First-principles data

Hf2SiC in P6_3/mmc; PBEsol; incompressibility: 173 GPa
SnZn3As2Te2 in P-4m2; r²SCAN+rVV10; incompressibility: 59 GPa
Y2Sr2Si2O in I4/mmm; r2SCAN; incompressibility: 61 GPa
MgBa2B2S6 in C2/m; r2SCAN; incompressibility: 45 GPa
Cs3Te22 in I4/m; r2SCAN; incompressibility: 16 GPa
InMg3Sc4 in R-3m; r2SCAN; incompressibility: 58 GPa
Ta2NiCo6Si2 in P3m1; SevenNet-l3i5 (machine-learned potential); incompressibility: 216 GPa
RhCrTa2 in P4/mmm; r2SCAN; incompressibility: 246 GPa
CuHfSi2 in P4/nmm; r2SCAN; incompressibility: 143 GPa
Mg4Co8Si16O40CNF9 in P1; r²SCAN+U+rVV10; incompressibility: 39 GPa
YSrSi4N7 in P6_3mc; r²SCAN+rVV10; incompressibility: 188 GPa
PbCu4(AsO4)3 in P-1; r2SCAN; incompressibility: 81 GPa
Be2PtCo in Fm-3m; r2SCAN; incompressibility: 187 GPa
Cr2MoGe in Ama2; r2SCAN; incompressibility: 141 GPa
Ga2RhRu in P4/mmm; r2SCAN; incompressibility: 222 GPa
BeLiN in P2_1/c; r2SCAN; incompressibility: 99 GPa
ZrCu2TeS2 in C2/m; r2SCAN; incompressibility: 43 GPa
ZrRhIn5 in P4/mmm; r2SCAN; incompressibility: 94 GPa
HfNb4Ir5 in P4/mmm; r2SCAN; incompressibility: 264 GPa
Al4CoCdO8 in F-43m; PET-OMat-S (machine-learned potential); incompressibility: 178 GPa
IrNiBa2O6 in Fm-3m; r²SCAN+U; incompressibility: 143 GPa
Mn2Sr5N6 in C2/c; r2SCAN; incompressibility: 80 GPa
Na2HgC2O6 in R-3; r2SCAN; incompressibility: 64 GPa
Tb2GeB2O8 in Pbcn; r2SCAN; incompressibility: 151 GPa
Al4Cu in I4/m; r2SCAN; incompressibility: 103 GPa
Ba5TeS4 in C2/m; r²SCAN+rVV10; incompressibility: 42 GPa
WBiCsO6 in Pnma; r2SCAN; incompressibility: 95 GPa
Zr3N2 in R-3m; PBEsol; incompressibility: 196 GPa
MoBr3 (molybdenum tribromide) in P6_3/mcm; r²SCAN+U+rVV10; incompressibility: 14 GPa
Pd5VTe2 in I4/mmm; PBEsol; incompressibility: 75 GPa
Ru3Co3Ta2 in Pmmm; r2SCAN; incompressibility: 229 GPa
CrW3P6O24 in P1; r²SCAN+U; incompressibility: 61 GPa